With DD-r²SCANH with spin-orbit coupling, we obtain for ZnMg2O3 in Immm a calculated band gap of 6.34 eV.

Calculations on rubidium auride in Fm-3m (lattice parameters set to CsAu values) with r²SCAN yield a calculated band gap of 2.67 eV.

With HSE, we obtain for a missing Y atom in Y4GeTe4 in C2/m (Wyckoff site 4i, x = 0.41, y = 0, z = 0.09) (remark: further charges may be stable) a donor level (+/0) above Ev of 0.17 eV and a donor level (+/0) below Ec of 0.00 eV.

With r²SCAN+U, we obtain for CoCa5O6 in C2/m a C44 of 70.4 GPa, a C55 of 77.6 GPa, a C66 of 74.7 GPa, a C15 of -0.4 GPa, a C25 of -3.4 GPa and a C35 of 0.9 GPa.

With r²SCAN, we obtain for Rb3ZrF8 in I-42m a V/N of 17.9 Å^3/atom.

Calculations on AuPtCaSr in Amm2 with r²SCAN yield a D(EF) with spin-orbit interaction of 0.39 per eV per atom.

With r²SCAN+rVV10, we obtain for K2Sn3I8 in C2/m a V/N of 44.8 Å^3/atom.

With r²SCAN with HSE06 band edges, we obtain for Fe incorporated on the Be sublattice in wurtzite-derived beryllium silicon nitride a ZPL position for electron capture by a center of charge +1 of 3.79 eV, a relaxation energy for electron capture in charge state +1 of 0.57 eV, an avg. phonon energy (e⁻ capture at q = +1) of 106 meV, a lower bound on the HR factor for electron capture at charge +1 of 5.4, a classical energy barrier to non-radiative electron capture by the defect in charge state +1 of 4.52 eV and a PL peak position for radiative electron capture by the +1 charge state of 3.21 eV.

With GGA-PBEsol, we obtain for lanthanum niobate in Cmc21 a low-frequency dielectric constant of 113.3. In experiments on LaNbO4 (C2/c), the static permittivity is 19.3 (ceramic, microwave frequency).

With r²SCAN, we obtain for Pd9Zr5P7 in Amm2 a modulus of rigidity of 54.1 GPa, an elastic modulus (E) of 146 GPa, a ν of 0.35, a mass per unit volume of 8.19 g/cm³, a bulk modulus B of 157 GPa and a universal anisotropy index (5G_V/GR + KV/KR − 6) of 0.29.

Calculations on Al5Pd2 in C2/c with r²SCAN yield an average Bader volume per Pd atom of 31.0 Å³ and an average Bader volume per Al atom of 9.8 Å³.

With r²SCAN, we obtain for In4AgBa5 in P4/mmm a modulus of rigidity of 14.1 GPa, an elastic modulus (E) of 35.6 GPa, a ν of 0.26, a mass per unit volume of 5.50 g/cm³, a bulk modulus B of 24.9 GPa and a universal anisotropy index (5G_V/GR + KV/KR − 6) of 0.95.